Simulation summary

* Y₄RuNi₃ (No. 139), I4/mmm ordering, 42% unlike pairs: WC (remark: doubtful: it includes the strain energy of another functional's geometry) E − E(P4/mmm ordering) 8.262 meV atom⁻¹